Simulation summary

According to r2SCAN, L12 SnPd₃ in #221 has a spin polarisation of the current, negative for the minority spin of 0.00 %, a lowest plasma frequency of any direction of 2.21 eV, a highest plasma frequency of any direction of 2.21 eV, a resistivity times mean free path of 45.9 10⁻¹⁶ Ω m², a resistivity times mean free path, along the best axis of 45.9 10⁻¹⁶ Ω m² and a resistivity times mean free path, along the worst axis of 45.9 10⁻¹⁶ Ω m².
According to r²SCAN+rVV10, monolayer HfNI stacked on monolayer ZrNBr has a binding energy of 14.53 meV/Å², a spacing of 3.671 Å and an interface dipole of 0.012 eV.